DFT results

crystal & space group & theory & volume of the unit cell [Å³] & number of atoms in the cell & volume per atom [Å³] \\
\hline
Ba2ZnBi2 & Ibam & GGA-PBE & 776.7 & 20 & 38.83 \\